Calculated properties

Nb4Si3GeTe4 (space group I-42m) by LDA -> unit cell volume 490.0 Å³, number of atoms in the cell 24, volume per atom 20.42 Å³
Ba2AlSiP (space group P2_1/m) by r²SCAN+rVV10 -> unit cell volume 321.5 Å³, number of atoms in the cell 10
cadmium oxide (space group Fm-3m) by PBE+D3(BJ) -> unit cell volume 107.1 Å³, number of atoms in the cell 8
monoclinic hafnia by LDA -> unit cell volume (Z = 4) 132.4 Å³
barium indate (space group Ima2) by PET-OMat-S (machine-learned potential) -> unit cell volume (36 atoms) 638.2 Å³
AgCu2Sn4 (space group R-3m) by r2SCAN -> unit cell volume (hexagonal axes, 21 atoms) 448.4 Å³
Ta4B2O13 (space group P-1) by PBE -> unit cell volume 279.9 Å³, number of atoms in the cell 19, volume per atom 14.73 Å³
Ta3CuPd (space group Fmm2) by PBEsol (remark: doubtful: it relaxed to a cell whose proportions differ from the given one's by over 8%) -> unit cell volume (20 atoms) 315.9 Å³, volume per atom 15.80 Å³